Computed values

formula, space group, functional, result
orthorhombic Sc2MgO4, "Pnma, no. 62", r²SCAN, volume of the conventional unit cell 325.1 Å³; number of formula units Z 4
tetragonal Sn4Sr2PbBaO12, "P4/mmm, no. 123", GGA-PBEsol, volume of the conventional unit cell (Z = 1) 272.5 Å³
tetragonal Al2SbBi, "I-42d, no. 122", GGA-PBE, volume of the conventional unit cell (16 atoms) 507.0 Å³
rhombohedral HfZnO3, "R3c, no. 161", HSE06, volume of the conventional unit cell (hexagonal axes) 347.8 Å³; number of formula units Z 6
tetragonal AlInCu2Au2Ti2, "P-4m2, no. 115", GGA-PBEsol, volume of the conventional unit cell 124.4 Å³; number of formula units Z 1; volume per atom 15.55 Å³
gray tin (Sn), -, r2SCAN+D3(BJ), volume of the conventional unit cell 278.4 Å³; number of atoms in the cell 8
La2Ti3MnB4, C222, MACE-MPA-0 (machine-learned potential), volume of the conventional unit cell (20 atoms) 314.0 Å³
Ba2PdTe, R-3m, r2SCAN+rVV10, "volume of the conventional unit cell (hexagonal axes, Z = 3) 460.4 Å³"